Calculated properties

Q: What does DFT (PBE) give for TiCa<sub>2</sub>GeN<sub>4</sub> in I-4?
A: The cell volume V (Z = 2) is 229.2 Å³.

Q: What does DFT (r2SCAN) give for Au<sub>9</sub>CrSc<sub>2</sub> in P4/mmm?
A: The cell volume V is 215.1 Å³ and the number of atoms in the cell is 12.